First-principles data

With DFT-r2SCAN, we obtain for MgPt3Cu2 [Cmmm] a ⟨q_Bader⟩(Mg) of 1.63 e, a ⟨q_Bader⟩(Pt) of -0.77 e and a ⟨q_Bader⟩(Cu) of 0.34 e.
Calculations on Rb2BiMoO4(PO4) [Ibca] with DFT-r2SCAN yield a ⟨q_Bader⟩(Rb) of 0.90 e, a ⟨q_Bader⟩(Bi) of 2.15 e, a ⟨q_Bader⟩(Mo) of 2.69 e, a ⟨q_Bader⟩(P) of 3.86 e and a ⟨q_Bader⟩(O) of -1.31 e.
With DFT-r2SCAN, we obtain for La5Ag2C2 [Pbam] a ⟨q_Bader⟩(La) of 1.20 e, a ⟨q_Bader⟩(Ag) of -1.64 e and a ⟨q_Bader⟩(C) of -1.36 e.
Calculations on Pd4PtAgAu2 [P4/mmm] with DFT-r2SCAN yield a ⟨q_Bader⟩(Pd) of 0.05 e, a ⟨q_Bader⟩(Pt) of -0.14 e, a ⟨q_Bader⟩(Ag) of 0.23 e and a ⟨q_Bader⟩(Au) of -0.14 e.
With DFT-r2SCAN, we obtain for AlHf3N2 (aluminum hafnium nitride) [P63/mmc] a ⟨q_Bader⟩(Al) of -0.84 e, a ⟨q_Bader⟩(Hf) of 1.59 e and a ⟨q_Bader⟩(N) of -1.97 e.
Calculations on intermetallic Sc2ZrAu6 [C2/m] with DFT-r2SCAN yield a ⟨q_Bader⟩(Sc) of 1.69 e, a ⟨q_Bader⟩(Zr) of 1.82 e and a ⟨q_Bader⟩(Au) of -0.87 e.
With DFT-r2SCAN, we obtain for CuHfSnS4 (copper hafnium tin sulfide) [Imma] a ⟨q_Bader⟩(Cu) of 0.62 e, a ⟨q_Bader⟩(Hf) of 2.19 e, a ⟨q_Bader⟩(Sn) of 1.40 e and a ⟨q_Bader⟩(S) of -1.05 e.
With DFT-r2SCAN, we obtain for ZrCd [P4/nmm] a ⟨q_Bader⟩(Zr) of 0.46 e and a ⟨q_Bader⟩(Cd) of -0.46 e.
With r²SCAN+rVV10, we obtain for ZnAlSb2 (zinc aluminum antimonide) [I-42d] a ⟨q_Bader⟩(Zn) of 0.27 e, a ⟨q_Bader⟩(Al) of 1.72 e and a ⟨q_Bader⟩(Sb) of -1.00 e.
Calculations on intermetallic RhPdPt6 [P4/mmm] with DFT-r2SCAN yield a ⟨q_Bader⟩(Rh) of 0.34 e, a ⟨q_Bader⟩(Pd) of 0.16 e and a ⟨q_Bader⟩(Pt) of -0.08 e.
With r²SCAN+rVV10, we obtain for KLiPbCl6 [P312] a ⟨q_Bader⟩(K) of 0.88 e, a ⟨q_Bader⟩(Li) of 0.91 e, a ⟨q_Bader⟩(Pb) of 1.78 e and a ⟨q_Bader⟩(Cl) of -0.59 e.
Calculations on Tl2CeBr2Cl4 [C2/m] with r²SCAN+rVV10 yield a ⟨q_Bader⟩(Tl) of 0.77 e, a ⟨q_Bader⟩(Ce) of 2.13 e, a ⟨q_Bader⟩(Br) of -0.57 e and a ⟨q_Bader⟩(Cl) of -0.63 e.
Calculations on intermetallic La3Rh8Pt [R-3m] with DFT-r2SCAN yield a ⟨q_Bader⟩(La) of 1.50 e, a ⟨q_Bader⟩(Rh) of -0.44 e and a ⟨q_Bader⟩(Pt) of -0.97 e.
Calculations on AgZn5Al2 [Pbam] with DFT-r2SCAN yield a ⟨q_Bader⟩(Ag) of -0.68 e, a ⟨q_Bader⟩(Zn) of -0.19 e and a ⟨q_Bader⟩(Al) of 0.81 e.
With DFT-r2SCAN, we obtain for intermetallic YSc2Al9 [P4/mmm] a ⟨q_Bader⟩(Y) of 1.22 e, a ⟨q_Bader⟩(Sc) of 1.27 e and a ⟨q_Bader⟩(Al) of -0.42 e.
With DFT-r2SCAN, we obtain for Ag4P3Se4 [P-1] a ⟨q_Bader⟩(Ag) of 0.29 e, a ⟨q_Bader⟩(P) of 0.16 e and a ⟨q_Bader⟩(Se) of -0.40 e.
With DFT-r2SCAN, we obtain for Cu2ZnHfS4 (copper zinc hafnium sulfide) [I-42m] a ⟨q_Bader⟩(Cu) of 0.55 e, a ⟨q_Bader⟩(Zn) of 0.96 e, a ⟨q_Bader⟩(Hf) of 2.12 e and a ⟨q_Bader⟩(S) of -1.04 e.
Calculations on BaCoN3 (barium cobalt nitride) [C2/m] with DFT-r2SCAN yield a ⟨q_Bader⟩(Ba) of 1.51 e, a ⟨q_Bader⟩(Co) of 0.72 e and a ⟨q_Bader⟩(N) of -0.74 e.
Calculations on CaLaP (calcium lanthanum phosphide) [I4/mmm] with r²SCAN+rVV10 yield a ⟨q_Bader⟩(Ca) of 1.14 e, a ⟨q_Bader⟩(La) of 1.15 e and a ⟨q_Bader⟩(P) of -2.02 e.
Calculations on C7H10N2O5 [P21] with r²SCAN+rVV10 yield a ⟨q_Bader⟩(C) of 0.60 e, a ⟨q_Bader⟩(H) of 0.34 e, a ⟨q_Bader⟩(O) of -1.17 e and a ⟨q_Bader⟩(N) of -0.88 e.
With DFT-r2SCAN, we obtain for Sr4PbPt4O11 [P-1] a ⟨q_Bader⟩(Sr) of 1.61 e, a ⟨q_Bader⟩(Pb) of 1.21 e, a ⟨q_Bader⟩(Pt) of 1.12 e and a ⟨q_Bader⟩(O) of -1.10 e.
With DFT-r2SCAN, we obtain for intermetallic FeCo3 [P-1] a ⟨q_Bader⟩(Fe) of 0.23 e and a ⟨q_Bader⟩(Co) of -0.08 e.
Calculations on Hf4CN [I41md] with DFT-r2SCAN yield a ⟨q_Bader⟩(Hf) of 1.12 e, a ⟨q_Bader⟩(C) of -2.45 e and a ⟨q_Bader⟩(N) of -2.04 e.
With DFT-r2SCAN, we obtain for intermetallic Mg4IrAg2 [R-3m] a ⟨q_Bader⟩(Mg) of 1.52 e, a ⟨q_Bader⟩(Ir) of -2.52 e and a ⟨q_Bader⟩(Ag) of -1.79 e.
With DFT-r2SCAN, we obtain for intermetallic Ba2Ag4In3Ga [P-4m2] a ⟨q_Bader⟩(Ba) of 1.29 e, a ⟨q_Bader⟩(Ag) of -0.62 e, a ⟨q_Bader⟩(In) of 0.01 e and a ⟨q_Bader⟩(Ga) of -0.13 e.
With DFT-r2SCAN, we obtain for Y5GeAs4 [I4/m] a ⟨q_Bader⟩(Y) of 1.79 e, a ⟨q_Bader⟩(Ge) of -1.77 e and a ⟨q_Bader⟩(As) of -1.79 e.
With DFT-r2SCAN, we obtain for Pt2GeSi [Pmc21] a ⟨q_Bader⟩(Pt) of -0.88 e, a ⟨q_Bader⟩(Ge) of 0.66 e and a ⟨q_Bader⟩(Si) of 1.11 e.
Calculations on intermetallic Sr2Ag3 [Cmcm] with DFT-r2SCAN yield a ⟨q_Bader⟩(Sr) of 1.34 e and a ⟨q_Bader⟩(Ag) of -0.90 e.
With DFT-r2SCAN, we obtain for YAuSb (yttrium gold antimonide) [P63/mmc] a ⟨q_Bader⟩(Y) of 1.77 e, a ⟨q_Bader⟩(Au) of -1.02 e and a ⟨q_Bader⟩(Sb) of -0.75 e.
Calculations on TlY(SO4)2 [P-3m1] with DFT-r2SCAN yield a ⟨q_Bader⟩(Tl) of 0.90 e, a ⟨q_Bader⟩(Y) of 2.39 e, a ⟨q_Bader⟩(S) of 4.13 e and a ⟨q_Bader⟩(O) of -1.44 e.
Calculations on Sc2Pd2Zn3 [C2/m] with DFT-r2SCAN yield a ⟨q_Bader⟩(Sc) of 1.58 e, a ⟨q_Bader⟩(Pd) of -1.32 e and a ⟨q_Bader⟩(Zn) of -0.18 e.
With DFT-r2SCAN, we obtain for intermetallic Pd2VAl [P4/mmm] a ⟨q_Bader⟩(Pd) of -1.43 e, a ⟨q_Bader⟩(V) of 0.94 e and a ⟨q_Bader⟩(Al) of 1.91 e.